With DD-RSH-CAM, we obtain for V(O) in TeSO4 [Ima2, orthorhombic] (Wyckoff 8c, x = 0.07, y = 0.64, z = 0.5) (remark: By its imaginary polar vibration the perfect crystal would distort at 0 K, and these numbers are for the undistorted form) a (2+/1+) level relative to the valence band maximum of 2.34 eV, a (2+/1+) level's depth below the conduction band minimum of 3.21 eV, a (1+/0) level relative to the valence band maximum of 2.77 eV, a donor ionization energy (1+/0) of 2.79 eV, an acceptor ionization energy (0/1-) of 3.45 eV and a (0/1-) level's depth below the conduction band minimum of 2.10 eV.
With DD-RSH-CAM, we obtain for H(i) in argyrodite (Ag8GeS6) a (1+/0) level relative to the valence band maximum of 1.75 eV and a donor ionization energy (1+/0) of 0.01 eV.
With r2SCAN with HSE06 band edges, we obtain for La(Ca) in CaCuN [P4_2/mmc, tetragonal] (remark: further charges may be stable) a (1+/0) level relative to the valence band maximum of 1.37 eV and a donor ionization energy (1+/0) of 0.01 eV.
Calculations on V(Ti) in TiSn9O20 [C2/m, monoclinic] with HSE yield an acceptor ionization energy (0/1-) of 1.96 eV, a (0/1-) level's depth below the conduction band minimum of 1.31 eV, a (1-/3-) level relative to the valence band maximum of 2.00 eV, a (1-/3-) level's depth below the conduction band minimum of 1.27 eV, a (3-/4-) level relative to the valence band maximum of 2.22 eV and a (3-/4-) level's depth below the conduction band minimum of 1.05 eV.
With r2SCAN with HSE06 band edges, we obtain for V(Sn) in pyrite-type tin(IV) oxide [Pa-3, cubic] (remark: further charges may be stable) a (0/4-) level relative to the valence band maximum of 2.13 eV and a (0/4-) level's depth below the conduction band minimum of 0.43 eV.
With HSE, we obtain for Cr(Mg) in ordered Mg0.25Zn0.75O [Pmn2_1, orthorhombic] (remark: further charges may be stable) a (2+/1+) level relative to the valence band maximum of 1.63 eV and a (2+/1+) level's depth below the conduction band minimum of 1.57 eV.
Calculations on V(O) in CaGa4O7 [C2/c, monoclinic] with HSE (remark: further charges may be stable) yield a (2+/0) level relative to the valence band maximum of 2.77 eV and a (2+/0) level's depth below the conduction band minimum of 1.71 eV.
Calculations on V(Cd) in ordered Mg0.5Cd0.5Se [R3m, rhombohedral] with r2SCAN+rVV10 with HSE06 band edges yield a (1-/2-) level relative to the valence band maximum of 1.50 eV and a (1-/2-) level's depth below the conduction band minimum of 0.81 eV.
With r2SCAN+rVV10 with HSE06 band edges, we obtain for H(i) in Ag2InGaTe4 [I-4, tetragonal] a (1+/1-) level relative to the valence band maximum of 0.65 eV and a (1+/1-) level's depth below the conduction band minimum of 0.49 eV.
Calculations on N vacancy in C7H7NO6Sr [P-1] with r2SCAN+rVV10 with HSE06 band edges yield an acceptor ionization energy (0/1-) of 2.89 eV and a (0/1-) level's depth below the conduction band minimum of 1.87 eV.
Calculations on Li(Mg) in MgBeSe2 [I-42d, tetragonal] with r2SCAN with HSE06 band edges (remark: further charges may be stable) yield an acceptor ionization energy (0/1-) of 0.78 eV and a (0/1-) level's depth below the conduction band minimum of 2.87 eV.
With r2SCAN with HSE06 band edges, we obtain for Fe(Mg) in MgCdSi2As4 [I-4, tetragonal] a (1+/0) level relative to the valence band maximum of 0.27 eV, a donor ionization energy (1+/0) of 1.61 eV, an acceptor ionization energy (0/1-) of 1.33 eV and a (0/1-) level's depth below the conduction band minimum of 0.55 eV.